{"compound": "Ba2HfO6Ta", "space_group": "P4/mmm", "method": "rMS-RPBEl", "theoretical band gap [eV]": 0.00}
{"compound": "CdPt3", "space_group": "Cmmm", "method": "DFT (r2SCAN)", "mean Bader basin volume V_Bader of Pt [Å^3]": 16.9, "mean Bader basin volume V_Bader of Cd [Å^3]": 13.3}
{"compound": "As2CuO6 (100) surface", "space_group": "C2/c", "system": "O termination above O, As and O", "method": "DFT (r2SCAN)", "γ_surf [J/m^2]": 0.58}
{"compound": "PbSe4Sn3", "space_group": "Pm-3m", "method": "r²SCAN+rVV10", "formation energy per atom [eV/atom]": -0.49}
{"compound": "BaBiLaO6Sr", "space_group": "Pc", "system": "at T = 300 K", "method": "DFT (r2SCAN)", "intragranular κ_lat along the a axis (grain size 100 nm) [W/m-K]": 1.1, "κL along b in a single 100 nm grain [W/m-K]": 1.1, "intragranular κ_lat along the c axis (grain size 100 nm) [W/m-K]": 1.1}
{"compound": "BeSiSb2", "space_group": "I-42d", "method": "r²SCAN+rVV10", "compression modulus [GPa]": 64}
{"compound": "Hf2TiAuN", "space_group": "P4/mmm", "method": "DFT (r2SCAN)", "nearest-neighbour bond length d(Ti–N) [angstrom]": 2.05, "nearest-neighbour bond length d(Hf–N) [angstrom]": 2.21, "nearest-neighbour bond length d(Hf–Au) [angstrom]": 3.01}
{"compound": "InReSc2Ti2", "space_group": "P4/mmm", "method": "DFT (PBEsol)", "remark": "the magnetic order is undecided", "highest magnetic moment on any atom [μ_B]": 0.34, "Js [T]": 0.00, "magnitude of the spin polarisation P at the Fermi energy [%]": 0.00, "energy gain of the FM state over the most stable alternative spin configuration [meV per magnetic atom]": -3}
{"compound": "C2/c FeO3Si clinopyroxene (110) surface", "method": "r²SCAN+U", "remark": "with the H2O split", "Ead of H2O on a metal(loid) cation [eV]": -1.10, "E_ads(CO) − E_ads(H2O) on a metal or metalloid ion [eV]": 0.55}
{"compound": "Ba2Pd4AgGe3", "space_group": "P-4m2", "method": "DFT (r2SCAN)", "ρ × λ (worst axis) [×10⁻¹⁶ Ω m²]": 35.1}
{"compound": "ordered Ta0.5Nb1.5Ni", "space_group": "Amm2", "system": "-1.6% isotropic strain within the (100) plane", "method": "vdW-DF2", "electronic density of states near the Fermi level (within about 0.2 eV) [states/eV per atom]": 0.822}
{"compound": "AgZn3Zr12", "space_group": "P4/mmm", "method": "DFT (r2SCAN)", "compression modulus [GPa]": 98}